Simulation summary

ullmannite-type IrSbSe was studied in r2SCAN, where its refr. index equals 3.987.

Within r2SCAN+rVV10, orthorhombic K4Au2BiSb (potassium gold bismuth antimonide) (Amm2) is found to have an energy above the hull (EAH) of 1 meV/atom, an E_coh of 2.62 eV per atom, a density ρ of 5.45 g/cm3 and a formation energy per atom including spin-orbit coupling of -0.519 eV per atom.

Within r2SCAN+rVV10, vanadocene (C10H10V) is found to have a magnetic moment of 0.00 μB per atom.

Within r2SCAN+rVV10, Cs2OsBrCl5 (I4mm) is found to have a Cs 5p orbital occupancy per atom of 6.0, a DOS-weighted average of E − E_VBM over occupied Cs 5p states of -7.51 eV, an Os 5d orbital occupancy per atom of 6.1, a DOS-weighted average of E − E_VBM over occupied Os 5d states of -3.55 eV, a Br 4p orbital occupancy per atom of 5.4 and a DOS-weighted average of E − E_VBM over occupied Br 4p states of -2.62 eV.

tetragonal ordered Sc0.4Ga0.2Al0.4N (I-4m2) was studied in PET-OMAD-S+D3(BJ) (machine-learned potential), where its average volume per atom equals 11.8 A^3/atom.

Within r2SCAN, orthorhombic Zn2TaN3 (zinc tantalum nitride) (Cmc21) is found to have a zinc electric field gradient (V_zz) of 4.29 ×10²¹ V/m², an asymmetry parameter of the electric field gradient at Zn of 0.23, a magnitude of C_Q(Zn) of 12.6 MHz, a highest pure quadrupole resonance frequency of zinc of 3.75 MHz, a tantalum electric field gradient (V_zz) of -6.84 ×10²¹ V/m² and an asymmetry parameter of the electric field gradient at Ta of 0.90.

Within PBEsol, MoNi3 (P63/mmc) is found to have a min. optical phonon freq. at Γ (imag. as negative) of 130.2 1/cm.

Within r2SCAN shifted to the HSE06 gap, Sr22Nb10O47 (P1) is found to have a direct optical absorption onset E_onset at 1 μm⁻¹ of 5.13 eV, a calculated onset–gap separation (E_onset − E_gap) of 0.99 eV, a direct optical absorption onset E_onset at 10 μm⁻¹ of 5.52 eV, an α_direct at λ = 589 nm of 0.00 per μm and a maximum theoretical PV efficiency for a 0.5-micrometer-thick absorber (direct absorption only) of 0.0 %.